crystal & space group & case & method & result \\
\hline
Si0.933Nb0.067C & F-43m, No. 216 & randomly substituted solid solution & HSE06 & calculated electronic band gap 0.54 eV \\
Ba2SrO3 & Fddd, No. 70 & - & r2SCAN+SOC & spin-orbit-induced spin splitting in the valence band 0.00 meV; coefficient α of the SOC-induced valence-band spin splitting 0.00 eV Å; spin splitting Δ_CB 0.00 meV; conduction-band spin-splitting constant α 0.00 eV Å \\